Formula	Symmetry	Theory	Result
neodymium oxyfluoride (NdOF)	P-62m	r²SCAN+rVV10	unit-cell volume 121.6 Å³; number of formula units Z 3
Sr2H3Br	P-3m1	BLYP	unit-cell volume 115.8 Å³; number of atoms in the cell 6
Ga7AlS8	P3m1	BEEF-vdW	unit-cell volume 376.9 Å³; number of formula units Z 1
Nb-V-Sn compound Nb3V3Sn2	R32	LDA	unit-cell volume (hexagonal axes) 387.9 Å³; number of formula units Z 3; volume per atom 16.16 Å³
lanthanum thorium tantalum oxide LaThTaO6	Cmc21	r²SCAN	unit-cell volume 511.6 Å³; number of formula units Z 4
Ni-Ag-Cu compound NiAg2Cu4	Cm	GGA-PBEsol	unit-cell volume 178.2 Å³; number of formula units Z 2; volume per atom 12.73 Å³
C8H6O2	P21/c	rVV10	unit-cell volume 315.7 Å³; number of formula units Z 2
erbium manganese phosphide Er2Mn6P3	I41/amd	GGA-PBE	unit-cell volume (44 atoms) 635.4 Å³
titanium tantalum nitride Ti4Ta3N7	R3	r²SCAN	unit-cell volume (hexagonal axes) 420.8 Å³; number of atoms in the cell 42
gray tin (tin)	-	GGA-PBE	unit-cell volume (8 atoms) 294.5 Å³
magnesium nickel oxide Mg4Ni6O13	Fmm2	PBE+U	unit-cell volume (92 atoms) 1231 Å³
LiNbO3-type lithium tantalate	-	PET-MAD-S 1.6+D3(BJ) (machine-learned potential)	unit-cell volume (hexagonal axes, 30 atoms) 310.2 Å³
Ta-Ni-Ir compound Ta4Ni5Ir3	C2/m	r²SCAN	unit-cell volume 332.0 Å³; number of atoms in the cell 24
La2IO6Cl	P21/c	r²SCAN	unit-cell volume 332.0 Å³; number of formula units Z 2
face-centered cubic iridium	-	MACE-MPA-0 (machine-learned potential)	unit-cell volume 57.37 Å³; number of atoms in the cell 4
Mn-Co compound MnCo	P4/mmm	GGA-PBEsol	unit-cell volume 20.23 Å³; number of atoms in the cell 2
potassium molybdenum arsenide K2Mo3As3	P-6m2	r²SCAN+rVV10	unit-cell volume 389.8 Å³; number of atoms in the cell 16
BaPuTiO6	P-31c	r²SCAN+U	unit-cell volume 289.3 Å³; number of formula units Z 2
PdCoOSe	R3m	GGA-PBEsol	unit-cell volume (hexagonal axes) 164.7 Å³; number of formula units Z 3; volume per atom 13.73 Å³
magnesium mercury zinc sulfide Mg2HgZnS4	I-42m	r²SCAN	unit-cell volume 361.3 Å³; number of formula units Z 2
Pb	I4/mmm	r²SCAN	unit-cell volume (2 atoms) 62.11 Å³; volume per atom 31.06 Å³
Na2MoSiF6	Fm-3m	r²SCAN+U	unit-cell volume (Z = 4) 698.8 Å³
Co-Ni-Sn compound Co18Ni8Sn	Im-3m	r²SCAN	unit-cell volume (54 atoms) 610.2 Å³
Tl3Sr2YO8	P21/m	r²SCAN	unit-cell volume (28 atoms) 414.1 Å³